formula	symmetry	functional	result
MgNiAl	Imma, #74	r2SCAN	nearest neighbours (Ni–Al) 2.47 Å; nearest neighbours (Mg–Ni) 2.75 Å
BaSbF₅	Pbcm, #57	r2SCAN	nearest neighbours (Sb–F) 1.99 Å; nearest neighbours (Ba–F) 2.66 Å
Ni₃VTe₄	P-43m, #215	r2SCAN	nearest neighbours (Ni–Te) 2.50 Å; nearest neighbours (V–Te) 2.56 Å
La₄SnGeN	Cmcm, #63	r2SCAN	nearest neighbours (La–N) 2.44 Å; nearest neighbours (La–Ge) 3.07 Å; nearest neighbours (La–Sn) 3.30 Å
Y₂FeRh₂Ir₂B₄	Fmmm, #69	r2SCAN	nearest neighbours (Fe–B) 2.01 Å; nearest neighbours (Rh–B) 2.15 Å; nearest neighbours (Ir–B) 2.20 Å; nearest neighbours (Y–B) 2.97 Å
Ti₅Ga₂As₂	Cmce, #64	r2SCAN	nearest neighbours (Ga–Ga) 2.51 Å; nearest neighbours (Ti–As) 2.59 Å
BaBiF₇	P2₁/c, #14	r2SCAN	nearest neighbours (Bi–F) 2.00 Å; nearest neighbours (Ba–F) 2.70 Å
ThCdAsN	R-3m	r2SCAN	nearest neighbours (Th–N) 2.30 Å; nearest neighbours (Cd–As) 2.62 Å
Mg₁₄VZn	P-6m2, #187	r2SCAN	nearest neighbours (Mg–Mg) 3.05 Å; nearest neighbours (Mg–Zn) 3.05 Å; nearest neighbours (Mg–V) 3.07 Å
Li₂CeScSe₄	P2/m, #10	r2SCAN	nearest neighbours (Sc–Se) 2.74 Å; nearest neighbours (Li–Se) 2.77 Å; nearest neighbours (Ce–Se) 2.93 Å
Ca₂Ni₂P	C2/c, #15	r2SCAN	nearest neighbours (Ni–P) 2.28 Å; nearest neighbours (Ca–Ni) 2.85 Å
BaAuBi	I41md	r2SCAN+rVV10	nearest neighbours (Au–Bi) 2.79 Å; nearest neighbours (Ba–Au) 3.68 Å
La₃In₇	Cmmm, #65	r2SCAN	nearest neighbours (La–In) 3.31 Å; nearest neighbours (In–In) 3.36 Å
PrMo₂SbO₉	C2/c, #15	r2SCAN	nearest neighbours (Mo–O) 1.74 Å; nearest neighbours (Sb–O) 1.99 Å; nearest neighbours (Pr–O) 2.43 Å
K₂TaSbO₆	Fm-3m, #225	r2SCAN	nearest neighbours (Sb–O) 1.99 Å; nearest neighbours (Ta–O) 1.99 Å; nearest neighbours (K–O) 2.81 Å
Ta₄GaC₂As	P-6m2, #187	r2SCAN	nearest neighbours (Ta–C) 2.19 Å; nearest neighbours (Ta–As) 2.64 Å; nearest neighbours (Ta–Ga) 2.79 Å
Rb2AuGaH6	Cm	r2SCAN	nearest neighbours (Ga–H) 1.58 Å; nearest neighbours (Au–H) 1.64 Å; nearest neighbours (Rb–H) 2.83 Å
LaIr2Si4	Pnma	r2SCAN	nearest neighbours (Ir–Si) 2.46 Å; nearest neighbours (La–Si) 2.93 Å
CaCr2B6	Immm	r2SCAN	nearest neighbours (B–B) 1.76 Å; nearest neighbours (Cr–B) 2.13 Å; nearest neighbours (Ca–B) 2.84 Å
LaRhBi₂	C2/c, #15	r2SCAN+rVV10	nearest neighbours (Rh–Bi) 2.66 Å; nearest neighbours (La–Rh) 3.22 Å
PbPa₂F₁₁	Ibam, #72	r2SCAN	nearest neighbours (Pa–F) 2.14 Å; nearest neighbours (Pb–F) 2.54 Å
Hf₃Co₂Ir	P4/mmm, #123	r2SCAN	nearest neighbours (Hf–Co) 2.74 Å; nearest neighbours (Hf–Ir) 2.81 Å
RbPuCl₅	C2/c, #15	r2SCAN+rVV10	nearest neighbours (Pu–Cl) 2.53 Å; nearest neighbours (Rb–Cl) 3.25 Å
Li₂MnScSe₄	P2/m, #10	r2SCAN	nearest neighbours (Mn–Se) 2.59 Å; nearest neighbours (Sc–Se) 2.68 Å; nearest neighbours (Li–Se) 2.71 Å
Cs₃KTh₂Se₆	C2/m, #12	r2SCAN+rVV10	nearest neighbours (Th–Se) 2.75 Å; nearest neighbours (K–Se) 3.24 Å; nearest neighbours (Cs–Se) 3.48 Å
MgCu₃Au₄	Pmma, #51	r2SCAN	nearest neighbours (Cu–Au) 2.67 Å; nearest neighbours (Mg–Au) 2.74 Å
InNpSnCl₆	P-31c, #163	r2SCAN+rVV10	nearest neighbours (Np–Cl) 2.75 Å; nearest neighbours (Sn–Cl) 2.83 Å; nearest neighbours (In–Cl) 3.14 Å
barium yttrium oxide (BaY₂O₄)	Pnma, #62	r2SCAN	nearest neighbours (Y–O) 2.25 Å; nearest neighbours (Ba–O) 2.71 Å
Y₁₁Pt₄Al₉	Cmmm, #65	r2SCAN	nearest neighbours (Y–Pt) 2.78 Å; nearest neighbours (Al–Al) 2.84 Å; nearest neighbours (Pt–Al) 2.85 Å; nearest neighbours (Y–Al) 3.12 Å
Ir2ZnSn	I4/mmm	r2SCAN	nearest neighbours (Ir–Sn) 2.72 Å; nearest neighbours (Ir–Zn) 2.72 Å
NaBeB3O6	Pna21	r2SCAN	nearest neighbours (B–O) 1.33 Å; nearest neighbours (Be–O) 1.59 Å; nearest neighbours (Na–O) 2.33 Å
Ni2In-type SrF2	P63/mmc	r2SCAN	nearest neighbours (Sr–F) 2.38 Å